PbHgSeTe [P4/mmm] | DFT-PBEsol | volume of the unit cell 113.1 Å³ | number of atoms in the cell 4 | volume per atom 28.29 Å³
TiNbNi2Cu2 [P-3m1] | DFT-PBEsol | cell volume V (Z = 1) 76.12 Å³ | volume per atom 12.69 Å³
ScZr3 [Pmm2] | rMS-RPBEl | cell volume 94.97 Å³ | number of atoms in the cell 4 | volume per atom 23.74 Å³
Al3N2P [P3m1] | DFT-r2SCAN | unit-cell volume (Z = 2) 158.4 Å³